Calculated properties

Task: estimate the r²SCANh result for HgMg3Te4 (#215).
Answer: net magnetic moment per formula unit 0.00 μB

Q: What does r2SCAN give for CrNaAsO4 (#2) (remark: another spin order may be lower)?
A: The net magnetic moment per formula unit is 4.00 μB.

Q: What does HSE06 give for Cs3BaPO4Te (#26)?
A: The net magnetic moment per formula unit is 0.00 μB.

Q: What does r²SCAN+U give for TmVO4 (thulium vanadate) (#141) (remark: 4f moments left out)?
A: The net magnetic moment per formula unit is 0.00 μB.